r²SCAN run on TiNbNi in Fddd, #70 finished: computed band gap = 0.00 eV
HSE06+D3 run on BTe3O3F15 in P63/m, +3% biaxial strain in the (0001) plane, other dimensions held finished: mean distance to the nearest neighbour = 1.748 Å, shortest distance from Te to its first shell of neighbours = 1.831 Å, longest distance from Te to its first shell of neighbours = 1.880 Å
r²SCAN run on InSn₄ in Cmmm, #65 finished: states at the Fermi level per eV per atom of its element (In 5s) = 0.075, states at the Fermi level per eV per atom of its element (In 5p) = 0.42, states at the Fermi level per eV per atom of its element (Sn 5s) = 0.076, states at the Fermi level per eV per atom of its element (Sn 5p) = 0.38
r²SCAN run on Ca₄ScIn₅ in P4/mmm, #123 (remark: metallic, and in good metals electrons carry most of the heat) finished: bulk over shear modulus = 1.78, longitudinal sound speed = 3.94 km/s, transverse sound speed = 2.23 km/s, mean sound speed = 2.48 km/s, Debye temperature = 246 K, minimum lattice thermal conductivity = 0.52 W/(m K)
r2SCAN+rVV10 run on CaZnBi₂ in I4/mmm, #139 finished: wavelength (dip in reflectance) = 740 nm, reflectance (dip in reflectance) = 36 %
r²SCAN run on ScCu₃ in Pmmn, #59 finished: bulk modulus = 120 GPa
r²SCAN run on Nb₆GaSn in Pm3̄, #200 finished: sizes of spin moments (with spin-orbit coupling, Nb) = 0.15 μB, net spin moment (with spin-orbit coupling) = 1.73 μB per formula unit
HSE06 run on LaDyO3 in Ia-3, random alloy (remark: 4f levels left out) finished: computed band gap = 5.08 eV
PET-OMAD-S (machine-learned potential) run on Cd₂HfZrN₄ in Imma, #74, Imma order with 62% unlike pairs finished: transverse speed of sound in a polycrystal = 3.029 km/s, elastic Debye temperature = 436.5 K
r²SCAN run on BaRu₂Ga₂B in P4/mmm, #123 finished: electrons per atom (filled shells, Ga 4p) = 2.1, band centre from the Fermi level (filled shells, Ga 4p) = -2.72 eV, electrons per atom (filled shells, B 2p) = 2.3, band centre from the Fermi level (filled shells, B 2p) = -3.52 eV
optB88-vdW run on TaCoTe5 in Cmcm finished: density of states within about 0.4 eV of the Fermi level = 0.570 states/eV per atom
r²SCAN run on Ni₂IrZn₆ in P3̄m1, #164 finished: nearest neighbours (Ir–Zn) = 2.51 Å, nearest neighbours (Ni–Zn) = 2.51 Å, nearest neighbours (Zn–Zn) = 2.54 Å
r²SCAN run on Pt₂NiGe(111) surface in Fmmm, #69, outermost layer Ni, subsurface PtGe finished: tensile surface stress averaged over directions = 4.0 N/m
r²SCAN run on K₂Na₂Eu₄Nb₂O₁₃ in C2/c, #15, 151Eu Mössbauer parameters finished: mean isomer shift against EuF3 = 1.0 mm/s
r2SCAN with HSE06 band edges run on AgGeSiP₃ in Cm, #8, Ag vacancy, in the growth that favours it most finished: formation energy with Fermi level in mid gap = 0.34 eV
r2SCAN+rVV10 run on Pb₂AcInTe₄ in I4̄m2, #119 finished: formation energy = -0.84 eV per atom